First-principles data

Q: What does PBEsol give for NaK3F4 (space group Pm-3m, cubic) (remark: doubtful: the cell and its end members may not have kept one structure)?
A: The ΔE_mix vs. Fm-3m NaF and Fm-3m KF is 44.21 meV/atom.